{"formula": "monoclinic Ba2MnP2O8", "sg": "C2/m, monoclinic", "case": "+1.6% biaxial strain parallel to (001)", "xc": "DFT-PBEsol", "magnetization M [Bohr magnetons per atom]": 0.38}
{"formula": "monoclinic CaY2Ti2O7", "sg": "Cm, monoclinic", "xc": "r2SCAN+U", "magnetization M [Bohr magnetons per atom]": 0.08}